DFT results

Task: estimate the r²SCAN + SOC result for holes in Sc2SiO5 [I41/amd].
Answer: S at carrier concentration 1e+18 cm⁻³ and T = 300 K 697 uV/K, S at carrier concentration 1e+19 cm⁻³ and T = 300 K 500 uV/K, S at carrier concentration 1e+20 cm⁻³ and T = 300 K 309 uV/K and S at carrier concentration 1e+21 cm⁻³ and T = 300 K 149 uV/K

Task: estimate the r²SCAN + SOC result for electrons in the conduction band of Ca2LaSbO6 [P2_1/c, No. 14].
Answer: S at carrier concentration 1e+18 cm⁻³ and T = 300 K -480 uV/K, S at carrier concentration 1e+19 cm⁻³ and T = 300 K -286 uV/K, S at carrier concentration 1e+20 cm⁻³ and T = 300 K -117 uV/K and S at carrier concentration 1e+21 cm⁻³ and T = 300 K -70 uV/K

Q: What does r²SCAN + SOC give for holes in La3YZr4O14 [R-3m]?
A: The S at carrier concentration 1e+18 cm⁻³ and T = 300 K is 710 uV/K, the S at carrier concentration 1e+19 cm⁻³ and T = 300 K is 512 uV/K, the S at carrier concentration 1e+20 cm⁻³ and T = 300 K is 322 uV/K and the S at carrier concentration 1e+21 cm⁻³ and T = 300 K is 148 uV/K.

Q: What does r²SCAN + SOC give for holes in Ga2AlSb3 [I-4m2] (remark: The undoped crystal's own electrons and holes change the coefficient by 10 μV/K or more up to 10¹⁹ per cm³ at 900 K, and the second set's often at heavier doping and lower temperature too. Those values hang on the gap, and on giving electrons and holes the same relaxation time. r2SCAN usually makes a gap too narrow. HSE06 gives these bands a gap of 0.96 eV)?
A: The S at carrier concentration 1e+18 cm⁻³ and T = 300 K is 400 uV/K, the S at carrier concentration 1e+19 cm⁻³ and T = 300 K is 211 uV/K and the S at carrier concentration 1e+20 cm⁻³ and T = 300 K is 73 uV/K.

Task: estimate the r²SCAN + SOC result for electrons in BN [Fmm2].
Answer: S at carrier concentration 1e+18 cm⁻³ and T = 300 K -449 uV/K, S at carrier concentration 1e+19 cm⁻³ and T = 300 K -255 uV/K, S at carrier concentration 1e+20 cm⁻³ and T = 300 K -94 uV/K and S at carrier concentration 1e+21 cm⁻³ and T = 300 K -24 uV/K

Task: estimate the r²SCAN + SOC result for electrons in the conduction band of Bi2O2Se (bismuth oxyselenide) [C2/c, No. 15] (remark: The undoped crystal's own electrons and holes change the coefficient by 10 μV/K or more up to 10¹⁸ per cm³ at 900 K, and the second set's often at heavier doping and lower temperature too. Those values hang on the gap, and on giving electrons and holes the same relaxation time. r2SCAN usually makes a gap too narrow. HSE06 gives these bands a gap of 1.41 eV).
Answer: S at carrier concentration 1e+18 cm⁻³ and T = 300 K -438 uV/K, S at carrier concentration 1e+19 cm⁻³ and T = 300 K -245 uV/K, S at carrier concentration 1e+20 cm⁻³ and T = 300 K -87 uV/K and S at carrier concentration 1e+21 cm⁻³ and T = 300 K -22 uV/K

Q: What does r²SCAN + SOC give for p-type conduction in AgAuF4 (silver tetrafluoroaurate) [I4/mcm, No. 140] (remark: The undoped crystal's own electrons and holes change the coefficient by 10 μV/K or more up to 10¹⁹ per cm³ at 900 K, and the second set's often at heavier doping and lower temperature too. Those values hang on the gap, and on giving electrons and holes the same relaxation time. r2SCAN usually makes a gap too narrow. HSE06 gives these bands a gap of 2.66 eV; The holes are so heavy that they may hop rather than move in bands, which the calculation assumes)?
A: The S at carrier concentration 1e+18 cm⁻³ and T = 300 K is 752 uV/K, the S at carrier concentration 1e+19 cm⁻³ and T = 300 K is 553 uV/K, the S at carrier concentration 1e+20 cm⁻³ and T = 300 K is 356 uV/K and the S at carrier concentration 1e+21 cm⁻³ and T = 300 K is 170 uV/K.

Q: What does r²SCAN + SOC give for p-type conduction in BiCuP2Se6 [R-3, No. 148] (remark: The undoped crystal's own electrons and holes change the coefficient by 10 μV/K or more up to 10¹⁸ per cm³ at 900 K, and the second set's often at heavier doping and lower temperature too. Those values hang on the gap, and on giving electrons and holes the same relaxation time. r2SCAN usually makes a gap too narrow)?
A: The S at carrier concentration 1e+18 cm⁻³ and T = 300 K is 639 uV/K, the S at carrier concentration 1e+19 cm⁻³ and T = 300 K is 440 uV/K, the S at carrier concentration 1e+20 cm⁻³ and T = 300 K is 242 uV/K and the S at carrier concentration 1e+21 cm⁻³ and T = 300 K is 52 uV/K.

Q: What does r²SCAN + SOC give for p-type conduction in Ca3N2 (calcium nitride) [C2/m, No. 12]?
A: The S at carrier concentration 1e+18 cm⁻³ and T = 300 K is 597 uV/K and the S at carrier concentration 1e+19 cm⁻³ and T = 300 K is 399 uV/K.

Q: What does r²SCAN + SOC give for electrons in the conduction band of Li2Pd [P6/mmm, No. 191] (remark: The undoped crystal's own electrons and holes change the coefficient by 10 μV/K or more up to 10²¹ per cm³ at 300 K, up to 10²¹ at 600 K and up to 10²¹ at 900 K, and the second set's often at heavier doping and lower temperature too. Those values hang on the overlap, and on giving electrons and holes the same relaxation time. HSE06 gives these bands no gap)?
A: The S at carrier concentration 1e+18 cm⁻³ and T = 300 K is -3 uV/K, the S at carrier concentration 1e+19 cm⁻³ and T = 300 K is -3 uV/K, the S at carrier concentration 1e+20 cm⁻³ and T = 300 K is -3 uV/K and the S at carrier concentration 1e+21 cm⁻³ and T = 300 K is -4 uV/K.

Q: What does HSE06 + SOC give for electrons in the conduction band of Y4O4S3 [Amm2, No. 38]?
A: The S at carrier concentration 1e+18 cm⁻³ and T = 300 K is -488 uV/K, the S at carrier concentration 1e+19 cm⁻³ and T = 300 K is -295 uV/K, the S at carrier concentration 1e+20 cm⁻³ and T = 300 K is -134 uV/K and the S at carrier concentration 1e+21 cm⁻³ and T = 300 K is -34 uV/K.

Q: What does r²SCAN + SOC give for p-type conduction in SrCaGeS4 [P2_1/m, No. 11]?
A: The S at carrier concentration 1e+18 cm⁻³ and T = 300 K is 547 uV/K, the S at carrier concentration 1e+19 cm⁻³ and T = 300 K is 351 uV/K, the S at carrier concentration 1e+20 cm⁻³ and T = 300 K is 177 uV/K and the S at carrier concentration 1e+21 cm⁻³ and T = 300 K is 49 uV/K.

Q: What does r²SCAN + SOC give for p-type conduction in Lu(OH)2Cl [P2_1/m, No. 11]?
A: The S at carrier concentration 1e+18 cm⁻³ and T = 300 K is 593 uV/K, the S at carrier concentration 1e+19 cm⁻³ and T = 300 K is 396 uV/K, the S at carrier concentration 1e+20 cm⁻³ and T = 300 K is 210 uV/K and the S at carrier concentration 1e+21 cm⁻³ and T = 300 K is 77 uV/K.

Task: estimate the r²SCAN + SOC result for electrons in the conduction band of ZrNb3O6 [R-3, No. 148] (remark: The undoped crystal's own electrons and holes change the coefficient by 10 μV/K or more up to 10¹⁸ per cm³ at 900 K, and the second set's often at heavier doping and lower temperature too. Those values hang on the gap, and on giving electrons and holes the same relaxation time. r2SCAN usually makes a gap too narrow. HSE06 gives these bands a gap of 1.93 eV).
Answer: S at carrier concentration 1e+18 cm⁻³ and T = 300 K -733 uV/K, S at carrier concentration 1e+19 cm⁻³ and T = 300 K -535 uV/K, S at carrier concentration 1e+20 cm⁻³ and T = 300 K -336 uV/K and S at carrier concentration 1e+21 cm⁻³ and T = 300 K -136 uV/K

Q: What does HSE06 + SOC give for electrons in the conduction band of Zn(AsF6)F [Imma, No. 74]?
A: The S at carrier concentration 1e+18 cm⁻³ and T = 300 K is -444 uV/K, the S at carrier concentration 1e+19 cm⁻³ and T = 300 K is -250 uV/K, the S at carrier concentration 1e+20 cm⁻³ and T = 300 K is -91 uV/K and the S at carrier concentration 1e+21 cm⁻³ and T = 300 K is -22 uV/K.

Q: What does r²SCAN + SOC give for p-type conduction in YTeO3(NO3) [Cmce, No. 64]?
A: The S at carrier concentration 1e+18 cm⁻³ and T = 300 K is 647 uV/K, the S at carrier concentration 1e+19 cm⁻³ and T = 300 K is 448 uV/K, the S at carrier concentration 1e+20 cm⁻³ and T = 300 K is 253 uV/K and the S at carrier concentration 1e+21 cm⁻³ and T = 300 K is 79 uV/K.

Q: What does HSE06 + SOC give for electrons in the conduction band of Ca4Ta6O19 [I23, No. 197]?
A: The S at carrier concentration 1e+18 cm⁻³ and T = 300 K is -437 uV/K, the S at carrier concentration 1e+19 cm⁻³ and T = 300 K is -244 uV/K, the S at carrier concentration 1e+20 cm⁻³ and T = 300 K is -87 uV/K and the S at carrier concentration 1e+21 cm⁻³ and T = 300 K is -22 uV/K.

Q: What does HSE06 + SOC give for electrons in the conduction band of LiBaAlF6 [P2_1/c, No. 14]?
A: The S at carrier concentration 1e+18 cm⁻³ and T = 300 K is -420 uV/K, the S at carrier concentration 1e+19 cm⁻³ and T = 300 K is -227 uV/K and the S at carrier concentration 1e+20 cm⁻³ and T = 300 K is -75 uV/K.

Q: What does HSE06 + SOC give for p-type conduction in scandium aluminate perovskite [Pnma, No. 62]?
A: The S at carrier concentration 1e+18 cm⁻³ and T = 300 K is 574 uV/K, the S at carrier concentration 1e+19 cm⁻³ and T = 300 K is 377 uV/K, the S at carrier concentration 1e+20 cm⁻³ and T = 300 K is 190 uV/K and the S at carrier concentration 1e+21 cm⁻³ and T = 300 K is 66 uV/K.

Task: estimate the HSE06 + SOC result for p-type conduction in Al2MoO6 [P4_2/mnm, No. 136].
Answer: S at carrier concentration 1e+18 cm⁻³ and T = 300 K 561 uV/K, S at carrier concentration 1e+19 cm⁻³ and T = 300 K 364 uV/K, S at carrier concentration 1e+20 cm⁻³ and T = 300 K 177 uV/K and S at carrier concentration 1e+21 cm⁻³ and T = 300 K 48 uV/K

Task: estimate the r²SCAN + SOC result for electrons in the conduction band of MgNb2O6 (magnesium niobate) [Pbcn, No. 60] (remark: The electrons are so heavy that they may hop rather than move in bands, which the calculation assumes).
Answer: S at carrier concentration 1e+18 cm⁻³ and T = 300 K -757 uV/K, S at carrier concentration 1e+19 cm⁻³ and T = 300 K -558 uV/K, S at carrier concentration 1e+20 cm⁻³ and T = 300 K -362 uV/K and S at carrier concentration 1e+21 cm⁻³ and T = 300 K -174 uV/K

Task: estimate the HSE06 + SOC result for electrons in the conduction band of fluorite calcium fluoride.
Answer: S at carrier concentration 1e+18 cm⁻³ and T = 300 K -418 uV/K, S at carrier concentration 1e+19 cm⁻³ and T = 300 K -226 uV/K and S at carrier concentration 1e+20 cm⁻³ and T = 300 K -75 uV/K

Task: estimate the HSE06 + SOC result for electrons in CaLu2O4 [Fd-3m].
Answer: S at carrier concentration 1e+18 cm⁻³ and T = 300 K -378 uV/K, S at carrier concentration 1e+19 cm⁻³ and T = 300 K -190 uV/K and S at carrier concentration 1e+20 cm⁻³ and T = 300 K -57 uV/K

Task: estimate the HSE06 + SOC result for holes in Tl2GeS3 [P-1].
Answer: S at carrier concentration 1e+18 cm⁻³ and T = 300 K 548 uV/K, S at carrier concentration 1e+19 cm⁻³ and T = 300 K 353 uV/K, S at carrier concentration 1e+20 cm⁻³ and T = 300 K 175 uV/K and S at carrier concentration 1e+21 cm⁻³ and T = 300 K 52 uV/K

Task: estimate the r²SCAN + SOC result for holes in BaGe2As2 [P42mc] (remark: The undoped crystal's own electrons and holes change the coefficient by 10 μV/K or more up to 10¹⁸ per cm³ at 600 K and up to 10¹⁹ at 900 K, and the second set's often at heavier doping and lower temperature too. Those values hang on the gap, and on giving electrons and holes the same relaxation time. r2SCAN usually makes a gap too narrow. HSE06 gives these bands a gap of 0.69 eV).
Answer: S at carrier concentration 1e+18 cm⁻³ and T = 300 K 334 uV/K, S at carrier concentration 1e+19 cm⁻³ and T = 300 K 153 uV/K and S at carrier concentration 1e+20 cm⁻³ and T = 300 K 46 uV/K

Task: estimate the r²SCAN + SOC result for electrons in Ag2HgGeO4 [Fmm2] (remark: The undoped crystal's own electrons and holes change the coefficient by 10 μV/K or more up to 10¹⁹ per cm³ at 300 K, up to 10²⁰ at 600 K and up to 10²⁰ at 900 K, and the second set's often at heavier doping and lower temperature too. Those values hang on the overlap, and on giving electrons and holes the same relaxation time. r2SCAN can close a real gap. HSE06 gives these bands a gap of 0.81 eV).
Answer: S at carrier concentration 1e+18 cm⁻³ and T = 300 K -20 uV/K, S at carrier concentration 1e+19 cm⁻³ and T = 300 K -24 uV/K and S at carrier concentration 1e+20 cm⁻³ and T = 300 K -37 uV/K

Task: estimate the r²SCAN + SOC result for holes in LiBaZr2F11 [I4/m] (remark: The holes are so heavy that they may hop rather than move in bands, which the calculation assumes).
Answer: S at carrier concentration 1e+18 cm⁻³ and T = 300 K 730 uV/K, S at carrier concentration 1e+19 cm⁻³ and T = 300 K 532 uV/K, S at carrier concentration 1e+20 cm⁻³ and T = 300 K 333 uV/K and S at carrier concentration 1e+21 cm⁻³ and T = 300 K 129 uV/K

Q: What does r²SCAN + SOC give for electrons in the conduction band of InGaTe3 [Cc, No. 9] (remark: The undoped crystal's own electrons and holes change the coefficient by 10 μV/K or more up to 10¹⁸ per cm³ at 900 K, and the second set's often at heavier doping and lower temperature too. Those values hang on the gap, and on giving electrons and holes the same relaxation time. r2SCAN usually makes a gap too narrow. HSE06 gives these bands a gap of 1.18 eV)?
A: The S at carrier concentration 1e+18 cm⁻³ and T = 300 K is -477 uV/K, the S at carrier concentration 1e+19 cm⁻³ and T = 300 K is -285 uV/K, the S at carrier concentration 1e+20 cm⁻³ and T = 300 K is -125 uV/K and the S at carrier concentration 1e+21 cm⁻³ and T = 300 K is -44 uV/K.

Task: estimate the r²SCAN + SOC result for electrons in the conduction band of hexagonal sodium bismuthide [P6_3/mmc, No. 194] (remark: The undoped crystal's own electrons and holes change the coefficient by 10 μV/K or more up to 10¹⁸ per cm³ at 300 K, up to 10¹⁹ at 600 K and up to 10¹⁹ at 900 K, and the second set's often at heavier doping and lower temperature too. Those values hang on the gap, and on giving electrons and holes the same relaxation time. r2SCAN can close a real gap).
Answer: S at carrier concentration 1e+18 cm⁻³ and T = 300 K -66 uV/K and S at carrier concentration 1e+19 cm⁻³ and T = 300 K -51 uV/K

Q: What does HSE06 + SOC give for p-type conduction in AgAlS2 (silver aluminium sulfide) [P3m1, No. 156]?
A: The S at carrier concentration 1e+18 cm⁻³ and T = 300 K is 638 uV/K, the S at carrier concentration 1e+19 cm⁻³ and T = 300 K is 440 uV/K, the S at carrier concentration 1e+20 cm⁻³ and T = 300 K is 248 uV/K and the S at carrier concentration 1e+21 cm⁻³ and T = 300 K is 90 uV/K.

Task: estimate the HSE06 + SOC result for electrons in BaZr2O5 [C2/m].
Answer: S at carrier concentration 1e+18 cm⁻³ and T = 300 K -516 uV/K, S at carrier concentration 1e+19 cm⁻³ and T = 300 K -320 uV/K, S at carrier concentration 1e+20 cm⁻³ and T = 300 K -141 uV/K and S at carrier concentration 1e+21 cm⁻³ and T = 300 K -27 uV/K

Q: What does HSE06 + SOC give for electrons in the conduction band of MgS (magnesium sulfide) [R3m, No. 160]?
A: The S at carrier concentration 1e+20 cm⁻³ and T = 300 K is -39 uV/K.